Simulation summary

Formula, Symmetry, System, Theory, Remark, Energy relative to the ferromagnetically initialized state [meV per Co atom]
Co5Nb, "Cmmm, #65", spin-unpolarized, AM05, doubtful: it includes the strain energy of another functional's geometry, 31.48